Computed values

Ho2S3 (space group Pnma) was studied in DFT-r2SCAN, where its phonon contribution to the entropy (T = 50 K) equals 16.0 J/(mol K), its phonon contribution to the entropy (T = 100 K) equals 50.5 J/(mol K), its phonon contribution to the entropy (T = 200 K) equals 112.5 J/(mol K), its phonon contribution to the entropy (T = 298 K) equals 157.0 J/(mol K), its phonon contribution to the entropy (T = 600 K) equals 240.5 J/(mol K) and its phonon contribution to the entropy (T = 1000 K) equals 303.0 J/(mol K).
Within r2SCAN+rVV10, cubic Ag$_3$VTe$_4$ (space group P$\bar{4}$3m) is found to have a phonon contribution to the entropy (T = 50 K) of 76.8 J/(mol K), a phonon contribution to the entropy (T = 100 K) of 161.6 J/(mol K), a phonon contribution to the entropy (T = 200 K) of 278.4 J/(mol K), a phonon contribution to the entropy (T = 298 K) of 353.6 J/(mol K), a phonon contribution to the entropy (T = 600 K) of 490.4 J/(mol K) and a phonon contribution to the entropy (T = 1000 K) of 592.0 J/(mol K).
Within r2SCAN+rVV10, rhombohedral HfP$_2$Se$_6$ (space group R3) is found to have a phonon contribution to the entropy (T = 50 K) of 49.5 J/(mol K), a phonon contribution to the entropy (T = 100 K) of 125.1 J/(mol K), a phonon contribution to the entropy (T = 200 K) of 238.5 J/(mol K), a phonon contribution to the entropy (T = 298 K) of 316.8 J/(mol K), a phonon contribution to the entropy (T = 600 K) of 465.3 J/(mol K) and a phonon contribution to the entropy (T = 1000 K) of 577.8 J/(mol K).
rhombohedral Ag$_3$TiF$_7$ (space group R3m) was studied in DFT-r2SCAN, where its phonon contribution to the entropy (T = 50 K) equals 43 J/(mol K), its phonon contribution to the entropy (T = 100 K) equals 116 J/(mol K), its phonon contribution to the entropy (T = 200 K) equals 236 J/(mol K), its phonon contribution to the entropy (T = 298 K) equals 327 J/(mol K), its phonon contribution to the entropy (T = 600 K) equals 504 J/(mol K) and its phonon contribution to the entropy (T = 1000 K) equals 641 J/(mol K).
Within r2SCAN+U, orthorhombic MoPO₄ (space group No. 63) is found to have a phonon contribution to the entropy (T = 50 K) of 3.6 J/(mol K), a phonon contribution to the entropy (T = 100 K) of 18.6 J/(mol K), a phonon contribution to the entropy (T = 200 K) of 55.2 J/(mol K), a phonon contribution to the entropy (T = 298 K) of 88.8 J/(mol K), a phonon contribution to the entropy (T = 600 K) of 169.2 J/(mol K) and a phonon contribution to the entropy (T = 1000 K) of 238.2 J/(mol K).
triclinic Zn$_2$Fe(PO$_4$)$_2$ (space group P$\bar{1}$) was studied in r2SCAN+U, where its phonon contribution to the entropy (T = 50 K) equals 18 J/(mol K), its phonon contribution to the entropy (T = 100 K) equals 65 J/(mol K), its phonon contribution to the entropy (T = 200 K) equals 160 J/(mol K), its phonon contribution to the entropy (T = 298 K) equals 239 J/(mol K), its phonon contribution to the entropy (T = 600 K) equals 417 J/(mol K) and its phonon contribution to the entropy (T = 1000 K) equals 569 J/(mol K).
Within DFT-r2SCAN, triclinic Li$_2$W$_2$O$_7$ (space group P$\bar{1}$) is found to have a phonon contribution to the entropy (T = 50 K) of 16 J/(mol K), a phonon contribution to the entropy (T = 100 K) of 52 J/(mol K), a phonon contribution to the entropy (T = 200 K) of 132 J/(mol K), a phonon contribution to the entropy (T = 298 K) of 202 J/(mol K), a phonon contribution to the entropy (T = 600 K) of 361 J/(mol K) and a phonon contribution to the entropy (T = 1000 K) of 492 J/(mol K).
Cs2AgI3 (space group Pnma) was studied in r2SCAN+rVV10, where its phonon contribution to the entropy (T = 50 K) equals 100.8 J/(mol K), its phonon contribution to the entropy (T = 100 K) equals 190.2 J/(mol K), its phonon contribution to the entropy (T = 200 K) equals 289.2 J/(mol K), its phonon contribution to the entropy (T = 298 K) equals 348.6 J/(mol K), its phonon contribution to the entropy (T = 600 K) equals 452.4 J/(mol K) and its phonon contribution to the entropy (T = 1000 K) equals 529.2 J/(mol K).